Calculated properties

With DFT-PBEsol, we obtain for Zr5Ru4Co (space group P4/mmm) a unit cell volume of 166.0 Å³, a number of formula units Z of 1 and a volume per atom of 16.60 Å³.
With DFT (LDA), we obtain for Sn$_2$Te$_5$Zn$_3$ (space group I-4m2, No. 119) a unit cell volume (20 atoms) of 649.4 Å³.
Calculations on YZrFe4Si4 (space group P4/mmm) with DFT (r2SCAN) yield a unit cell volume of 149.3 Å³ and a number of atoms in the cell of 10.
With WC, we obtain for CdCu$_2$Sc$_3$ (space group P4/mmm, No. 123) a unit cell volume (Z = 1) of 106.5 Å³.
Calculations on Sb$_2$SiTe$_5$ (space group P-1, No. 2) with r2SCAN+rVV10 yield a unit cell volume (Z = 10) of 2610 Å³ and a volume per atom of 32.62 Å³.
With MACE-MPA-0 (machine-learned potential), we obtain for AuRbSeTe$_2$ (space group C2/c, No. 15) a unit cell volume (Z = 4) of 743.2 Å³.
Calculations on ScCuSnS3 (space group Cmc21) with hybrid DFT (HSE06) yield a unit cell volume (Z = 4) of 492.3 Å³.
Calculations on Sc6SbSe5 (space group C2/m) with DFT (r2SCAN) yield a unit cell volume of 509.0 Å³ and a number of atoms in the cell of 24.
Calculations on Al$_7$Ni (space group P-6m2, No. 187) with BLYP yield a unit cell volume of 134.2 Å³ and a number of atoms in the cell of 8.
Calculations on Cd$_2$Hg$_3$S$_5$ (space group R3m, No. 160) with Stillinger-Weber (force field) yield a unit cell volume (hexagonal axes) of 750.4 Å³, a number of formula units Z of 3 and a volume per atom of 25.01 Å³.
Calculations on IrNdSi$_3$ (space group I4mm, No. 107) with DFT (r2SCAN) yield a unit cell volume of 177.0 Å³ and a number of atoms in the cell of 10.
Calculations on InN$_{15}$Si$_6$Ta$_6$ (space group P-62m, No. 189) with DFT (r2SCAN) yield a unit cell volume (28 atoms) of 339.6 Å³ and a volume per atom of 12.13 Å³.
With PET-OMat-S (machine-learned potential), we obtain for BiInRbCsI6 (space group F-43m, No. 216) a unit cell volume of 2076 Å³ and a number of formula units Z of 4.
Calculations on rocksalt PbTe (space group Fm-3m, No. 225) with PET-OMat-S (machine-learned potential) yield a unit cell volume of 283.9 Å³ and a number of atoms in the cell of 8.
Calculations on Ag$_8$AuMg$_2$ (space group C2/m, No. 12) with DFT (r2SCAN) yield a unit cell volume of 384.6 Å³ and a number of formula units Z of 2.
Calculations on fergusonite NbO$_4$Y with PET-OMat-S (machine-learned potential) yield a unit cell volume (24 atoms) of 305.0 Å³.
Calculations on GeSc$_2$SeTe$_3$ (space group Imm2, No. 44) with DFT-PBEsol yield a unit cell volume (14 atoms) of 376.0 Å³.
Calculations on ordered In$_{0.25}$Al$_{0.75}$As (space group R3m, No. 160) with DFT-PBEsol yield a unit cell volume (hexagonal axes) of 578.3 Å³ and a number of atoms in the cell of 24.
Calculations on AuCu3 (space group I4/mmm) with DFT (r2SCAN) yield a unit cell volume of 104.3 Å³ and a number of formula units Z of 2.
Calculations on Ag$_6$MgS$_4$ (space group P4$_2$/nmc, No. 137) with DFT (r2SCAN) yield a unit cell volume of 474.5 Å³, a number of atoms in the cell of 22 and a volume per atom of 21.57 Å³.
With SG4, we obtain for AlCa$_2$Sn$_3$Zn$_4$ (space group C222, No. 21) a unit cell volume of 432.5 Å³, a number of formula units Z of 2 and a volume per atom of 21.62 Å³.
Calculations on KRuV2O8 (space group C2/m) with DFT (r2SCAN) yield a unit cell volume (Z = 2) of 373.9 Å³.
With r2SCAN+rVV10, we obtain for PbSe$_3$ (space group P-42$_1$m, No. 113) a unit cell volume (Z = 2) of 202.6 Å³.
Calculations on Al$_2$ScSe$_4$Si (space group P-3m1, No. 164) with hybrid DFT (HSE06) yield a unit cell volume of 419.0 Å³ and a number of atoms in the cell of 16.